{"formula": "Mg9Si5", "sg": "P63/m", "xc": "r2SCAN meta-GGA", "inverse volume compressibility [GPa]": 62.3}
{"formula": "orthorhombic TiNiRuPt", "sg": "Pmmm, No. 47", "xc": "r2SCAN meta-GGA", "inverse volume compressibility [GPa]": 212}